First-principles data

RbRaF<sub>6</sub> (space group P3)
functional: DFT-PBEsol
unit cell volume (24 atoms): 419.7 Å³

Cr<sub>6</sub>Al<sub>2</sub>O (space group P-3m1)
functional: DFT (r2SCAN)
unit cell volume: 103.2 Å³
number of atoms in the cell: 9

Hf5BN3 (space group P3m1)
functional: DFT (r2SCAN)
unit cell volume: 120.6 Å³
number of formula units Z: 1

La8Ru3Ir2 (space group C2/m)
functional: DFT (r2SCAN)
volume of the conventional unit cell (26 atoms): 782.1 Å³

AgSnSbTe<sub>3</sub> (space group P3m1)
functional: DFT (r2SCAN)
unit cell volume: 178.9 Å³
number of formula units Z: 1

KY<sub>2</sub>ThSb<sub>2</sub>Te<sub>2</sub> (space group P6<sub>3</sub>/mmc)
functional: r²SCAN+rVV10
cell volume (Z = 2): 525.4 Å³
volume per atom: 32.84 Å³

In<sub>2</sub>GaAs<sub>3</sub> (space group Imm2)
functional: DFT-PBEsol
unit-cell volume: 315.5 Å³
number of formula units Z: 2

Hf<sub>2</sub>TaC<sub>3</sub> (space group I4/mmm)
functional: DFT-PBEsol
unit-cell volume: 141.4 Å³
number of formula units Z: 2